Computed values

Crystal  Symmetry  Theory  Remark  Ratio of bulk modulus to shear modulus  Longitudinal sound velocity [km s⁻¹]  Shear wave velocity [km s⁻¹]  Average sound velocity [km s⁻¹]  T_D [K]  κ_L,min [W m⁻¹ K⁻¹]
Ba2Au2Zn3  C2/m  r2SCAN  metallic, and in good metals electrons carry most of the heat  2.97  2.98  1.44  1.61  164  0.38